## ordered ZnTe0.75Se0.25 (space group P-43m, cubic), electron carriers
HSE06 + SOC results
Seebeck coefficient at 300 K (doping 1e+18 per cm³): -270 μV/K
Seebeck coefficient at 300 K (doping 1e+19 per cm³): -129 μV/K
Seebeck coefficient at 300 K (doping 1e+20 per cm³): -43 μV/K

## CuGaF6 (space group Fm-3m)
r²SCAN results
formation energy: -2.2 eV/atom

## RbLiWO4 (space group P6_3, hexagonal)
PET-OMat-S (machine-learned potential) results
volume: 20 Å³/atom

## Ca2PdAlO6 (space group P2_1/c, monoclinic)
r²SCAN results
elastic constant (C11): 276 GPa
elastic constant (C12): 127 GPa
elastic constant (C13): 131 GPa
elastic constant (C22): 275 GPa
elastic constant (C23): 126 GPa
elastic constant (C33): 291 GPa

## ZnSbAs (space group P3m1, trigonal), -4.5% biaxial strain in the (0001) plane
r²SCAN results
density of states within about 0.2 eV of the Fermi level: 0.322 states/eV per atom
mean Fermi velocity: 10.59 10⁵ m/s
energy relative to the unstrained cell: 33.01 meV/atom
mean in-plane stress, positive in tension: -5.584 GPa

## Ag5AuIn2 (space group Pbam, orthorhombic)
r²SCAN results
nearest neighbours (Au–In): 2.89 Å
nearest neighbours (Ag–Ag): 2.92 Å

## Ru5Si3 (space group Pbam, orthorhombic), spin-orbit: if heavy
r²SCAN results
logarithmic mean energy of the phonons that couple in r2SCAN, with any correction for spin-orbit coupling: 16.1 meV
London penetration depth without defects in r2SCAN, with any correction for spin-orbit coupling: 84 nm
coherence length without defects in r2SCAN, with any correction for spin-orbit coupling: 43 nm
spread of the superconducting gap over the Fermi surface in r2SCAN, with any correction for spin-orbit coupling: 36 %
product of λ and the phonons' mean square energy in r2SCAN, with any correction for spin-orbit coupling: 322 meV²

## Rb3PrTb2Te6 (space group C2/m, monoclinic)
r²SCAN+rVV10 results
distance to the next valence band: 0.00 eV

## BaEu4Na (space group P4/mmm, tetragonal)
r²SCAN results
bulk modulus: 12 GPa

## IrInSb (space group F-43m), 121Sb Mössbauer spectrum
r²SCAN results
isomer shift against InSb (Sb): 0.39 mm/s
quadrupole coupling (Sb): 0.00 mm/s

## C7H7BF3KO (space group Pca21)
r²SCAN+rVV10 results
mean Bader basin volume (K): 19.5 Å³
mean Bader basin volume (H): 6.7 Å³
mean Bader basin volume (B): 1.3 Å³
mean Bader basin volume (C): 11.1 Å³
mean Bader basin volume (O): 14.6 Å³
mean Bader basin volume (F): 15.4 Å³

## K2SiO2S (space group P-1, triclinic)
r²SCAN shifted to the HSE06 gap results
onset of direct absorption at 1 per μm: 5.15 eV
computed onset above band gap: 0.37 eV
onset of direct absorption at 10 per μm: 6.39 eV
direct absorption at 589 nm: 0.00 per μm
efficiency of an ideal solar cell 0.5 μm thick by direct absorption: 0.0 %